Compound & Symmetry & Theory & Result \\
\hline
Cs$_2$AgBi & Cmcm & r2SCAN+rVV10 & conventional cell volume (Z = 4) 652.2 Å³ \\
RbCd$_4$As$_3$ & R$\bar{3}$m & r²SCAN & conventional cell volume (hexagonal axes) 655.9 Å³; number of formula units Z 3 \\
Sr4ZnCdSi4O2S12 & P-4 & r²SCAN & conventional cell volume 551.1 Å³; number of atoms in the cell 24 \\
HgCdAsBr & Pmma & vdW-DF3-opt2 & conventional cell volume 497.8 Å³; number of formula units Z 4 \\
CsNaO & P4/nmm & HSE06 & conventional cell volume 134.3 Å³; number of formula units Z 2 \\
Ir$_5$CoAl$_4$ & P4/mmm & PET-OMat-S (machine-learned potential) & conventional cell volume 136.0 Å³; number of formula units Z 1 \\
Ga$_2$TeS$_2$ & Cc & HSE06 & conventional cell volume (20 atoms) 509.0 Å³; volume per atom 25.45 Å³ \\
Mo$_2$Ru$_2$CAs$_3$ & P3m1 & PBE & conventional cell volume (Z = 1) 114.2 Å³ \\